DFT results

Gd6CrSi2S14 (P1); r2SCAN; largest local spin moment inside an integration sphere 6.97 μB